We ran AM05 on Ni2CuIn4 in I4/mmm and found that its volume of the conventional unit cell (Z = 2) is 241.9 Å³ and its volume per atom is 17.28 Å³.

When BeMg2CdTe4 in Cm is calculated with PET-OMAD-S (machine-learned potential), the cell volume V is 486.7 Å³ and the number of formula units Z is 2.

We ran PBEsol on Li2Ga2SeTe3 in Fmm2 and found that its conventional cell volume is 779.8 Å³ and its number of formula units Z is 4.

When Ba2YBiO6 in I4/m is calculated with r2SCAN, the unit cell volume is 317.2 Å³ and the number of atoms in the cell is 20.

We ran PET-OMat-S (machine-learned potential) on InZnGa6 in P4/mmm and found that its conventional cell volume is 157.4 Å³, its number of formula units Z is 1 and its volume per atom is 19.68 Å³.

We ran r²SCAN+U on Ca2La2Ni2O7 in C2/m and found that its cell volume V is 337.0 Å³ and its number of formula units Z is 2.

We ran PET-OMAD-S (machine-learned potential) on ordered In0.5Al0.5N in R3m and found that its volume of the conventional unit cell (hexagonal axes) is 154.9 Å³, its number of atoms in the cell is 12 and its volume per atom is 12.91 Å³.

We ran LDA on HfMoS2Te2 in P3m1 and found that its unit cell volume (6 atoms) is 132.5 Å³.

We ran SevenNet-0 (machine-learned potential) on V7WCN5 in Amm2 and found that its unit cell volume (Z = 2) is 281.0 Å³ and its volume per atom is 10.03 Å³.

We ran LDA on RbHgAlF6 in P312 and found that its unit cell volume (9 atoms) is 148.5 Å³.

When CsKPdO2 in C2/m is calculated with PBEsol, the conventional cell volume is 359.3 Å³ and the number of atoms in the cell is 20.

We ran r²SCAN+rVV10 on RbKB2Br8 in R-3 and found that its conventional cell volume (hexagonal axes) is 1093 Å³ and its number of formula units Z is 3.

When Hf3N4 (trihafnium tetranitride) in Pnma is calculated with r2SCAN, the cell volume is 332.1 Å³, the number of formula units Z is 4 and the volume per atom is 11.86 Å³.

We ran PBEsol on ScBi3S6 in R-3 and found that its unit-cell volume (hexagonal axes) is 1539 Å³ and its number of atoms in the cell is 60.

We ran LDA on BaTiAg2Sb4 in P4mm and found that its cell volume is 193.3 Å³, its number of formula units Z is 1 and its volume per atom is 24.16 Å³.

We ran PBEsol on WNiRu in Cmmm and found that its volume of the conventional unit cell is 157.9 Å³, its number of atoms in the cell is 12 and its volume per atom is 13.16 Å³.

We ran r2SCAN on Mg3AlP3 in P6_3mc and found that its unit cell volume (14 atoms) is 281.7 Å³ and its volume per atom is 20.12 Å³.

When Hg2STe in P-4m2 is calculated with PBEsol+D3(BJ), the unit cell volume is 115.5 Å³ and the number of formula units Z is 1.

We ran PBEsol on ordered Hf0.5Zr0.5O2 in Cmmm and found that its cell volume (12 atoms) is 151.1 Å³.

We ran r²SCAN+rVV10 on Pb5Ti6SnO18 in C2/m and found that its unit cell volume is 1723 Å³, its number of atoms in the cell is 120 and its volume per atom is 14.36 Å³.

When La2BiO2 in I4/mmm is calculated with r2SCAN, the unit cell volume (10 atoms) is 238.2 Å³.

When Mg2B2C in C2/m is calculated with HSEsol, the unit cell volume is 130.5 Å³ and the number of atoms in the cell is 10.

When NbSiC2 in P-4m2 is calculated with r2SCAN, the cell volume V (4 atoms) is 49.51 Å³.

We ran r2SCAN on CaBe3O4 in Ama2 and found that its conventional cell volume is 307.8 Å³, its number of formula units Z is 4 and its volume per atom is 9.620 Å³.

We ran PET-MAD-S 1.6 (machine-learned potential) on beta-lithium aluminide and found that its unit cell volume is 254.3 Å³, its number of formula units Z is 8 and its volume per atom is 15.89 Å³.

We ran LDA on Ta2CP in P63/mmc and found that its cell volume (Z = 2) is 104.0 Å³ and its volume per atom is 13.00 Å³.

We ran r2SCAN on GaP (gallium monophosphide) in P4_2/mnm and found that its volume of the conventional unit cell (8 atoms) is 170.9 Å³ and its volume per atom is 21.36 Å³.

We ran vdW-DF3-opt2 on PdZr2Se2S2 in Pm and found that its volume of the conventional unit cell (Z = 1) is 154.2 Å³.

When Sn3SiGe4 in R3m is calculated with HSE06, the volume of the unit cell (hexagonal axes) is 646.6 Å³ and the number of formula units Z is 3.

When Cd5S2Se2Te in R3m is calculated with PET-OMat-S (machine-learned potential), the unit-cell volume (hexagonal axes) is 887.0 Å³ and the number of formula units Z is 3.

We ran PBEsol on ScTiSi in P4/nmm and found that its cell volume V is 105.6 Å³ and its number of formula units Z is 2.

We ran PBE+U on Eu2MnGe2O7 in P-42_1m and found that its volume of the unit cell is 379.7 Å³ and its number of atoms in the cell is 24.